Calculated properties

crystal  symmetry  case  expt.  theory  remark  result
Ti$_2$BaO$_5$  #64  -  -  r2SCAN, harmonic, at constant volume  -  harmonic heat capacity at 298 K by r2SCAN 154.4 J/(mol K)
Ba3Pt4Ga4  Cmcm  -  -  r2SCAN meta-GGA  -  energy above hull 56 meV/atom; cohesive energy 4.52 eV/atom; states at Fermi level 0.41 per eV per atom; unenhanced Sommerfeld coefficient 10.7 mJ/(mol K²); density 9.29 g/cm³; formation energy with spin-orbit coupling -0.837 eV/atom
Au2PdAl  Fmmm  -  -  r2SCAN meta-GGA  -  energy above hull 36 meV/atom; cohesive energy 4.06 eV/atom; states at Fermi level 0.29 per eV per atom; unenhanced Sommerfeld coefficient 2.76 mJ/(mol K²); density 13.66 g/cm³; formation energy with spin-orbit coupling -0.442 eV/atom
melt-quenched amorphous In$_{13}$Ge$_{15}$Se$_{72}$  -  -  -  r2SCAN+rVV10  a learned potential made the glass  vibrational entropy at 300 K 5.02 k_B per atom; zero-point energy 26.1 meV/atom
Mo$_3$VS$_7$Se  #156  on the lattice of NbMo3S7Se  -  PBEsol+DMFT  -  electronic heat capacity coefficient γ 13.14 mJ/(mol K²)
Ti4Ni15Sb  P4/mmm  -  -  r2SCAN meta-GGA  -  energy above hull 18 meV/atom; cohesive energy 4.93 eV/atom; states at Fermi level 0.34 per eV per atom; unenhanced Sommerfeld coefficient 16.0 mJ/(mol K²); density 8.52 g/cm³; formation energy with spin-orbit coupling -0.379 eV/atom
Y2RuRhZn  Imm2  -  -  r2SCAN meta-GGA  -  energy above hull 12 meV/atom; cohesive energy 4.87 eV/atom; states at Fermi level 0.51 per eV per atom; unenhanced Sommerfeld coefficient 6.00 mJ/(mol K²); density 7.53 g/cm³
PbPd$_5$  #155  -  -  PBEsol+DMFT  -  electronic heat capacity coefficient γ 6.072 mJ/(mol K²)
ThLa$_2$Si$_6$CN$_{10}$  #35  -  -  first-order quasi-harmonic phonons in HSE06 (with r2SCAN's k-mesh correction)  -  mean linear thermal expansion at 300 K by HSE06 3.3 10⁻⁶/K; mean linear thermal expansion from 300 to 1000 K by HSE06 4.6 10⁻⁶/K; mean Grüneisen parameter at 300 K by HSE06 0.75; thermal pressure coefficient at 300 K by HSE06 1.55 MPa/K; Reuss bulk modulus at 300 K by HSE06 154.9 GPa; heat capacity at constant pressure at 300 K by HSE06 316 J/(mol K)
NbBiO$_4$  #15  -  NbBiO4 (phase not stated): standard entropy 147.9 J/(mol K) (298.15 K, low-temperature heat capacity)  r2SCAN, harmonic  -  ratio of the lowest phonon gap's upper edge to its lower (1 if there is no gap) by r2SCAN 1.05; zero-point energy by r2SCAN 59.8 meV per atom; vibrational entropy at 298 K by r2SCAN 141.6 J/(mol K)
Co$_2$FeSi$_6$  #164  -  -  r2SCAN, harmonic, at constant volume  -  harmonic heat capacity at 298 K by r2SCAN 191.7 J/(mol K)
Zn$_3$Fe$_2$Hf$_3$  #189  -  -  r2SCAN meta-GGA  -  energy above hull 142 meV/atom; cohesive energy 4.23 eV/atom; states at Fermi level 0.54 per eV per atom; unenhanced Sommerfeld coefficient 10.24 mJ/(mol K²); density 10.58 g/cm³; formation energy with spin-orbit coupling -0.126 eV/atom
Pt$_3$CoSi$_8$  #221  -  -  PET-OMAD-S (machine-learned potential)  -  mean linear thermal expansion coefficient at 300 K 9.236 10⁻⁶/K; mean Grüneisen parameter at 300 K 1.825; heat capacity at constant pressure at 300 K 265.3 J/(mol K); entropy at 298.15 K 297.2 J/(mol K)
AuZrHf$_2$N  #123  -  -  r2SCAN meta-GGA  -  energy above hull 103 meV/atom; cohesive energy 6.35 eV/atom; states at Fermi level 0.50 per eV per atom; unenhanced Sommerfeld coefficient 5.90 mJ/(mol K²); density 12.8 g/cm³; formation energy with spin-orbit coupling -1.046 eV/atom
CoMnTi  #74  -  -  r2SCAN meta-GGA  -  cohesive energy 4.47 eV/atom; states at Fermi level 0.54 per eV per atom; unenhanced Sommerfeld coefficient 3.84 mJ/(mol K²); density 6.62 g/cm³
CrNb$_2$Ta$_3$C$_6$  #156  -4.5% uniaxial strain along [1-100]  -  PBEsol+DMFT  -  electronic heat capacity coefficient γ 30.96 mJ/(mol K²)
Ba3Ge2N2  P21/m  -  -  r2SCAN+rVV10  -  energy above hull 0.0 meV/atom; cohesive energy 4.29 eV/atom; states at Fermi level 0.20 per eV per atom; unenhanced Sommerfeld coefficient 3.22 mJ/(mol K²); density 5.43 g/cm³
Na$_3$VO$_4$·3H$_2$O  #146  -  -  r2SCAN meta-GGA  -  isochoric heat capacity (50 K) 37 J/(mol K); isochoric heat capacity (100 K) 116 J/(mol K); isochoric heat capacity (200 K) 202 J/(mol K); isochoric heat capacity (298 K) 250 J/(mol K); isochoric heat capacity (600 K) 321 J/(mol K); isochoric heat capacity (1000 K) 360 J/(mol K)
CoMnAs$_2$  #58  -  -  r2SCAN meta-GGA  -  energy above hull 60 meV/atom; cohesive energy 3.70 eV/atom; states at Fermi level 0.35 per eV per atom; unenhanced Sommerfeld coefficient 3.28 mJ/(mol K²); density 7.05 g/cm³
AuPd$_2$Hf  #123  -  -  r2SCAN meta-GGA  -  energy above hull 88 meV/atom; cohesive energy 5.17 eV/atom; states at Fermi level 0.31 per eV per atom; unenhanced Sommerfeld coefficient 2.92 mJ/(mol K²); density 14.41 g/cm³; formation energy with spin-orbit coupling -0.680 eV/atom
Co$_2$La$_2$Mg  #65  +1.2% uniaxial strain along [001]  -  PBEsol+DMFT  -  electronic heat capacity coefficient γ 21.140 mJ/(mol K²)
ScCuOS  #129  -  -  r2SCAN meta-GGA  -  vibrational entropy (50 K) 12.4 J/(mol K); vibrational entropy (100 K) 35.2 J/(mol K); vibrational entropy (200 K) 77.2 J/(mol K); vibrational entropy (298 K) 109.2 J/(mol K); vibrational entropy (600 K) 173.2 J/(mol K); vibrational entropy (1000 K) 222.8 J/(mol K)
AgSr$_3$SbO$_6$  #167  -  -  r2SCAN meta-GGA  -  isochoric heat capacity (50 K) 55 J/(mol K); isochoric heat capacity (100 K) 122 J/(mol K); isochoric heat capacity (200 K) 197 J/(mol K); isochoric heat capacity (298 K) 230 J/(mol K); isochoric heat capacity (600 K) 262 J/(mol K); isochoric heat capacity (1000 K) 270 J/(mol K)
Nb$_2$CoS$_6$  #2  -  -  r2SCAN+rVV10  -  isochoric heat capacity (50 K) 33.3 J/(mol K); isochoric heat capacity (100 K) 93.6 J/(mol K); isochoric heat capacity (200 K) 169.2 J/(mol K); isochoric heat capacity (298 K) 196.2 J/(mol K); isochoric heat capacity (600 K) 216.9 J/(mol K); isochoric heat capacity (1000 K) 221.4 J/(mol K)